First-principles data

VTiCN in R3m was studied in PBEsol+DMFT, where its linear specific heat coefficient γ equals 4.892 mJ/(mol K²).

Within PBEsol+DMFT, Ta3Mn in P4/mmm is found to have a linear specific heat coefficient γ of 12.256 mJ/(mol K²).

the Ti<sub>2</sub>Nb<sub>2</sub>C<sub>3</sub> (001) surface in #12 (t<sub>film</sub> = 5.3 Å) was studied in PBEsol+DMFT, where its linear specific heat coefficient γ equals 15.876 mJ/(mol K²).

ScTiRe<sub>4</sub> in #216 was studied in PBEsol+DMFT, where its linear specific heat coefficient γ equals 15.294 mJ/(mol K²).

Within PBEsol+DMFT, ZrRuZn2 in P4/mmm is found to have a linear specific heat coefficient γ of 5.828 mJ/(mol K²).

The (10-10) surface of Mg3Y3RhPd2 in P-62m (6.3 Å film) was studied in PBEsol+DMFT, where its linear specific heat coefficient γ equals 7.101 mJ/(mol K²).

Within PBEsol+DMFT, Ti<sub>4</sub>NiGaN<sub>2</sub> in #187 (-1% axial strain in the [1-100] direction) is found to have a linear specific heat coefficient γ of 16.640 mJ/(mol K²).

Within PBEsol+DMFT, the Sc<sub>2</sub>CoIn (110) surface in #123 (t<sub>film</sub> = 6.7 Å) is found to have a linear specific heat coefficient γ of 14.660 mJ/(mol K²).

Within PBEsol+DMFT, NbMoSe<sub>3</sub>Te in #44 is found to have a linear specific heat coefficient γ of 7.452 mJ/(mol K²).

Within PBEsol+DMFT, dipalladium silicide (Pd<sub>2</sub>Si) in #225 is found to have a linear specific heat coefficient γ of 4.038 mJ/(mol K²). Measurements on Pd2Si (P-62m) find a Sommerfeld coefficient of 1.659 mJ/(mol K²) (low-temperature specific heat).

Within PBEsol+DMFT, NbW<sub>2</sub>Au<sub>3</sub> in #123 is found to have a linear specific heat coefficient γ of 13.020 mJ/(mol K²).

Within PBEsol+DMFT, PbRuO3 in Pnma (at 4 GPa) is found to have a linear specific heat coefficient γ of 21.100 mJ/(mol K²).

A sheet of HfTiV2Se8 in C2/m (1 layer) was studied in PBEsol+DMFT, where its linear specific heat coefficient γ equals 46.39 mJ/(mol K²).

Within PBEsol+DMFT, La<sub>2</sub>Pd<sub>2</sub>PSbO<sub>2</sub> in #99 is found to have a linear specific heat coefficient γ of 6.664 mJ/(mol K²).

Within PBEsol+DMFT, HfTi<sub>2</sub>PdNi<sub>3</sub>As<sub>4</sub> in #6 is found to have a linear specific heat coefficient γ of 6.04 mJ/(mol K²).

Ru<sub>2</sub>AgNiAl<sub>4</sub> in #99 was studied in PBEsol+DMFT, where its linear specific heat coefficient γ equals 8.064 mJ/(mol K²).

A two-dimensional crystal of HfVSe<sub>4</sub> in #11 (1L) was studied in PBEsol+DMFT, where its linear specific heat coefficient γ equals 25.350 mJ/(mol K²).

AuPd in #141 was studied in PBEsol+DMFT, where its linear specific heat coefficient γ equals 1.496 mJ/(mol K²).

RuAu<sub>2</sub>O<sub>5</sub> in #107 was studied in PBEsol+DMFT, where its linear specific heat coefficient γ equals 5.360 mJ/(mol K²).

Within PBEsol+DMFT, CaMn<sub>2</sub>P<sub>2</sub> in #139 (biaxially strained by +0.5% in the (001) plane) is found to have a linear specific heat coefficient γ of 44.735 mJ/(mol K²).

Within PBEsol+DMFT, Y<sub>2</sub>CrMoCSi<sub>2</sub> in #8 is found to have a linear specific heat coefficient γ of 7.154 mJ/(mol K²).

BaRuIrAs2 in I-4m2 was studied in PBEsol+DMFT, where its linear specific heat coefficient γ equals 5.750 mJ/(mol K²).

The (100) surface of RhCu3 in I4/mmm (7.3 Å film) was studied in PBEsol+DMFT, where its linear specific heat coefficient γ equals 10.848 mJ/(mol K²).

VMo2N3 in R32 was studied in PBEsol+DMFT, where its linear specific heat coefficient γ equals 9.390 mJ/(mol K²).

Within PBEsol+DMFT, YFe<sub>2</sub>GeP in #107 (-2.4% axial strain in the [110] direction) is found to have a linear specific heat coefficient γ of 8.780 mJ/(mol K²).

Within PBEsol+DMFT, Nb<sub>2</sub>PdSi<sub>2</sub> in #71 is found to have a linear specific heat coefficient γ of 4.195 mJ/(mol K²).

PdSb2 in Pnnm was studied in PBEsol+DMFT, where its linear specific heat coefficient γ equals 3.246 mJ/(mol K²).

Sn<sub>2</sub>NbTe<sub>4</sub> in #12 was studied in PBEsol+DMFT, where its linear specific heat coefficient γ equals 10.941 mJ/(mol K²).

FeIr3 in P4/mmm (+2.4% biaxial strain in the (110) plane) was studied in PBEsol+DMFT, where its linear specific heat coefficient γ equals 17.236 mJ/(mol K²).

Ni<sub>2</sub>GaAl in #123 was studied in PBEsol+DMFT, where its linear specific heat coefficient γ equals 4.184 mJ/(mol K²).

Within PBEsol+DMFT, Fe<sub>5</sub>GaAl<sub>4</sub> in #123 is found to have a linear specific heat coefficient γ of 56.49 mJ/(mol K²).

Within PBEsol+DMFT, the Hf<sub>5</sub>Rh<sub>4</sub>Zn (110) surface in #123 (t<sub>film</sub> = 9.3 Å) is found to have a linear specific heat coefficient γ of 11.81 mJ/(mol K²).